Computed values

HSE06 gives CaLa2PbO6 (R-3) a lattice constant a of 6.042 Å, a lattice constant c of 14.69 Å, a density of 6.662 g/cm³ and a mean distance to the nearest neighbour of 2.218 Å.